crystal; symmetry; method; remark; result
GaPt6Ba2B; R-3m, rhombohedral; r2SCAN; -; "imaginary dielectric function ε2 (interband only) at 0.5 eV 26; imaginary dielectric function ε2 (interband only) at 0.75 eV 26; imaginary dielectric function ε2 (interband only) at 1 eV 23; imaginary dielectric function ε2 (interband only) at 1.25 eV 26; imaginary dielectric function ε2 (interband only) at 1.5 eV 28; imaginary dielectric function ε2 (interband only) at 2 eV 18"
Cr4Rh5Ir4; I4/m; r2SCAN; -; "chromium electric field gradient (Vzz) -0.87 ×10²¹ V/m²; asymmetry parameter η of the Cr EFG tensor 0.36; Cr quadrupolar coupling constant CQ (absolute value) 3.14 MHz; highest-frequency Cr NQR line 1.60 MHz"
TiGe2C3; P6_3mc, hexagonal; GLLB-SC; -; me* 0.68 m₀
ScAsS3; Pnma, orthorhombic; r2SCAN + spin-orbit coupling; The undoped crystal's own electrons and holes change the coefficient by 10 μV/K or more up to 10¹⁸ per cm³ at 900 K, and the second set's often at heavier doping and lower temperature too. Those values hang on the gap, and on giving electrons and holes the same relaxation time. r2SCAN usually makes a gap too narrow. HSE06 gives these bands a gap of 1.58 eV; "Seebeck coefficient α at 600 K without doping -487 μV/K; Seebeck coefficient α at 900 K without doping -380 μV/K"